With HISS, we obtain for monoclinic SSeSn3Te [C2] (remark: doubtful: the cells may differ in a second way, such as a distortion that only some of them made, so their differences needn't come from the stated change) a unit cell volume (Z = 2) of 342.8 Å³. Calculations on monoclinic PtTe5 [P2/m] with r²SCAN+rVV10 yield a unit cell volume (6 atoms) of 174.8 Å³ and a volume per atom of 29.14 Å³. Calculations on rhombohedral CO14 [R-3m] with r²SCAN+rVV10+SOC yield a unit cell volume (hexagonal axes) of 546.3 Å³ and a number of formula units Z of 3. Calculations on beta-niobium subnitride [P-31m] with SCAN+rVV10 yield a unit cell volume (9 atoms) of 120.0 Å³ and a volume per atom of 13.33 Å³. With GGA-PBEsol, we obtain for InGaNBi [Pmn21] (remark: doubtful: it relaxed to a cell whose proportions differ from the given one's by over 8%) a unit cell volume of 174.7 Å³ and a number of formula units Z of 2. With LDA, we obtain for YIn2N3 [P-3m1] a unit cell volume (Z = 1) of 76.95 Å³ and a volume per atom of 12.83 Å³. With GGA-PBEsol, we obtain for La2Au [Fm-3m] a unit cell volume (12 atoms) of 382.5 Å³. Calculations on CsNaZnO2 [C2/c] with r²SCAN yield a unit cell volume (Z = 4) of 330.6 Å³.